Calculated properties

- CaAg2AlF8 (P2/m): r2SCAN hole mass (at 4° from [101]) 9.2 m_e, hole mass (along b) 9.6 m_e